Simulation summary

At the r²SCAN level, V5Mo4Pd in P4/mmm, No. 123 shows an average partial charge on vanadium by Bader partitioning of 0.73 e, an average partial charge on molybdenum by Bader partitioning of -0.63 e and an average partial charge on palladium by Bader partitioning of -1.11 e.

At the r²SCAN+U level, Na2Pu2O7 in C2/m, No. 12 shows an average partial charge on sodium by Bader partitioning of 0.91 e, an average partial charge on plutonium by Bader partitioning of 2.66 e and an average partial charge on oxygen by Bader partitioning of -1.02 e.